{"compound": "In2Ga3As5", "space_group": "R3m", "method": "MACE-MPA-0 (machine-learned potential)", "cell volume (hexagonal axes) [Å³]": 783.9, "number of formula units Z": 3}
{"compound": "Si₃Ge₂Sn", "space_group": "P3m1, no. 156", "method": "GGA-PBEsol", "unit cell volume [Å³]": 139.3, "number of atoms in the cell": 6}